{"compound": "GdNbO4", "space_group": "P2/c", "method": "DFT (r2SCAN)", "hole mass (at 31° from c) [m_e]": 1.4, "hole mass (at 31° from the normal to the bc plane) [m_e]": 2.8, "hole mass (along b) [m_e]": 3.4}
{"compound": "YCeNa2Se4", "space_group": "P2/m", "method": "r2SCAN+rVV10", "hole mass (along b) [m_e]": 20}
{"compound": "InLi3As2", "space_group": "Ibam", "method": "DFT (r2SCAN)", "hole mass (along c) [m_e]": 0.34, "hole mass (along a) [m_e]": 0.46, "hole mass (along b) [m_e]": 0.93}
{"compound": "Mn3B7O13F", "space_group": "R3c", "method": "r2SCAN+U", "hole mass (in the ab plane) [m_e]": 17, "hole mass (along c) [m_e]": 40}